First-principles data

When La12MgFe6 (Im-3) is calculated with r2SCAN, the energy above hull (E_hull) is 155 meV per atom, the atomization energy per atom is 3.91 eV per atom, the electronic DOS g(E_F) is 0.95 per eV per atom, the bare Sommerfeld coefficient is 42.6 mJ/(mol K²) and the theoretical density is 6.08 g/cm^3.

We ran r2SCAN on tetragonal YZr₈ (I4/mmm) and found that its energy above hull (E_hull) is 113 meV per atom, its atomization energy per atom is 5.40 eV per atom, its electronic DOS g(E_F) is 1.58 per eV per atom, its bare Sommerfeld coefficient is 33.57 mJ/(mol K²) and its theoretical density is 6.26 g/cm^3.

We ran r2SCAN on tetragonal PtSeCl (P4₂/mmc) and found that its energy above hull (E_hull) is 0.0 meV per atom, its atomization energy per atom is 3.71 eV per atom, its electronic DOS g(E_F) is 0.20 per eV per atom, its bare Sommerfeld coefficient is 1.38 mJ/(mol K²), its theoretical density is 7.29 g/cm^3 and its energy of formation including the spin-orbit interaction is -0.526 eV per atom.

When orthorhombic NiRh₆Pt₅ (Immm) is calculated with r2SCAN, the energy above hull (E_hull) is 29 meV per atom, the atomization energy per atom is 5.50 eV per atom, the electronic DOS g(E_F) is 1.38 per eV per atom, the bare Sommerfeld coefficient is 39.0 mJ/(mol K²), the theoretical density is 16.08 g/cm^3 and the energy of formation including the spin-orbit interaction is -0.028 eV per atom.